Computed values

Q: What does r2SCAN with spin–orbit coupling give for 3R-MoTe$_{2}$ (remark: The undoped crystal's own electrons and holes change the coefficient by 10 μV/K or more up to 10¹⁹ per cm³ at 900 K, and the second set's often at heavier doping and lower temperature too. Those values hang on the gap, and on giving electrons and holes the same relaxation time. r2SCAN usually makes a gap too narrow. HSE06 gives these bands a gap of 1.18 eV)?
A: The σ/τ (undoped, 600 K) is 0.0021 ×10¹⁸ per Ω m s and the σ/τ (undoped, 900 K) is 0.074 ×10¹⁸ per Ω m s.

Q: What does HSE06 with spin–orbit coupling give for monoclinic Sc$_{2}$S$_{3}$ (C2/m, No. 12)?
A: The σ/τ (undoped, 900 K) is 6.5e-05 ×10¹⁸ per Ω m s.

Q: What does r2SCAN with spin–orbit coupling give for Cs7Au5O2 (Immm) (remark: The undoped crystal's own electrons and holes change the coefficient by 10 μV/K or more up to 10¹⁹ per cm³ at 900 K, and the second set's often at heavier doping and lower temperature too. Those values, of which some even have their sign reversed, hang on the gap, and on giving electrons and holes the same relaxation time. r2SCAN usually makes a gap too narrow. HSE06 gives these bands a gap of 1.71 eV)?
A: The σ$_{a}$/τ (undoped, 600 K) is 0.0010 ×10¹⁸ per Ω m s, the σ$_{a}$/τ (undoped, 900 K) is 0.037 ×10¹⁸ per Ω m s, the intrinsic b-axis conductivity per unit relaxation time (σ$_{b}$/τ) at T = 600 K is 0.00099 ×10¹⁸ per Ω m s, the intrinsic b-axis conductivity per unit relaxation time (σ$_{b}$/τ) at T = 900 K is 0.037 ×10¹⁸ per Ω m s, the undoped electrical conductivity over relaxation time along the c axis at 600 K is 0.00049 ×10¹⁸ per Ω m s and the undoped electrical conductivity over relaxation time along the c axis at 900 K is 0.016 ×10¹⁸ per Ω m s.

Q: What does r2SCAN with spin–orbit coupling give for rhombohedral CdAlSbTe (R3m, No. 160)?
A: The σ/τ (undoped, 900 K) is 0.0012 ×10¹⁸ per Ω m s.

Task: estimate the r2SCAN with spin–orbit coupling result for HoSe2 (P4/nmm) (remark: The undoped crystal's own electrons and holes change the coefficient by 10 μV/K or more up to 10²⁰ per cm³ at 300 K, up to 10²¹ at 600 K and up to 10²¹ at 900 K, and the second set's often at heavier doping and lower temperature too. Those values hang on the overlap, and on giving electrons and holes the same relaxation time. r2SCAN can close a real gap).
Answer: σ/τ (undoped, 300 K) 600 ×10¹⁸ per Ω m s, σ/τ (undoped, 600 K) 600 ×10¹⁸ per Ω m s and σ/τ (undoped, 900 K) 590 ×10¹⁸ per Ω m s

Q: What does HSE06 with spin–orbit coupling give for CuAu-type CuInS$_{2}$?
A: The σ/τ (undoped, 600 K) is 9.6e-05 ×10¹⁸ per Ω m s and the σ/τ (undoped, 900 K) is 0.0069 ×10¹⁸ per Ω m s.

Task: estimate the r2SCAN with spin–orbit coupling result for tetragonal HfCuGe (I4/mmm, No. 139) (remark: The undoped crystal's own electrons and holes change the coefficient by 10 μV/K or more up to 10²¹ per cm³ at 300 K, up to 10²¹ at 600 K and up to 10²¹ at 900 K, and the second set's often at heavier doping and lower temperature too. Those values hang on the overlap, and on giving electrons and holes the same relaxation time. HSE06 gives these bands no gap).
Answer: σ/τ (undoped, 300 K) 380 ×10¹⁸ per Ω m s, σ/τ (undoped, 600 K) 380 ×10¹⁸ per Ω m s and σ/τ (undoped, 900 K) 380 ×10¹⁸ per Ω m s

Q: What does r2SCAN with spin–orbit coupling give for monoclinic BaAs$_{3}$ (C2/m, No. 12) (remark: The undoped crystal's own electrons and holes change the coefficient by 10 μV/K or more up to 10²⁰ per cm³ at 300 K, up to 10²⁰ at 600 K and up to 10²⁰ at 900 K, and the second set's often at heavier doping and lower temperature too. Those values, of which some even have their sign reversed, hang on the overlap, and on giving electrons and holes the same relaxation time. r2SCAN can close a real gap)?
A: The conductivity-to-relaxation-time ratio (undoped, most conductive direction, 300 K) is 27 ×10¹⁸ per Ω m s, the conductivity-to-relaxation-time ratio (undoped, most conductive direction, 600 K) is 33 ×10¹⁸ per Ω m s, the conductivity-to-relaxation-time ratio (undoped, most conductive direction, 900 K) is 42 ×10¹⁸ per Ω m s, the undoped electrical conductivity over relaxation time along the second principal axis at room temperature is 10 ×10¹⁸ per Ω m s, the undoped electrical conductivity over relaxation time along the second principal axis at 600 K is 13 ×10¹⁸ per Ω m s and the undoped electrical conductivity over relaxation time along the second principal axis at 900 K is 16 ×10¹⁸ per Ω m s.

Task: estimate the r2SCAN with spin–orbit coupling result for tetragonal Er$_{2}$MgGe$_{2}$ (P4/mbm, No. 127) (remark: The undoped crystal's own electrons and holes change the coefficient by 10 μV/K or more up to 10²¹ per cm³ at 300 K, up to 10²¹ at 600 K and up to 10²¹ at 900 K, and the second set's often at heavier doping and lower temperature too. Those values hang on the overlap, and on giving electrons and holes the same relaxation time. r2SCAN can close a real gap. In the DFT code and without spin-orbit coupling, HSE06 gives these bands no gap).
Answer: σ/τ (undoped, 300 K) 160 ×10¹⁸ per Ω m s, σ/τ (undoped, 600 K) 160 ×10¹⁸ per Ω m s and σ/τ (undoped, 900 K) 160 ×10¹⁸ per Ω m s

Q: What does HSE06 with spin–orbit coupling give for orthorhombic Sn$_{2}$SeS (Pmn2$_{1}$, No. 31)?
A: The σ/τ (undoped, 600 K) is 0.00041 ×10¹⁸ per Ω m s and the σ/τ (undoped, 900 K) is 0.019 ×10¹⁸ per Ω m s.

Q: What does r2SCAN with spin–orbit coupling give for rhombohedral Cd$_{2}$TeS (R3m, No. 160) (remark: The undoped crystal's own electrons and holes change the coefficient by 10 μV/K or more up to 10¹⁹ per cm³ at 600 K and up to 10¹⁹ at 900 K, and the second set's often at heavier doping and lower temperature too. Those values, of which some even have their sign reversed, hang on the gap, and on giving electrons and holes the same relaxation time. r2SCAN usually makes a gap too narrow. HSE06 gives these bands a gap of 0.59 eV)?
A: The σ/τ (undoped, 300 K) is 0.013 ×10¹⁸ per Ω m s, the σ/τ (undoped, 600 K) is 0.29 ×10¹⁸ per Ω m s and the σ/τ (undoped, 900 K) is 1.0 ×10¹⁸ per Ω m s.

Task: estimate the HSE06 with spin–orbit coupling result for rhombohedral GeSb$_{2}$Te$_{4}$ (R3m, No. 160).
Answer: σ/τ (undoped, 300 K) 2.9 ×10¹⁸ per Ω m s, σ/τ (undoped, 600 K) 4.5 ×10¹⁸ per Ω m s and σ/τ (undoped, 900 K) 6.4 ×10¹⁸ per Ω m s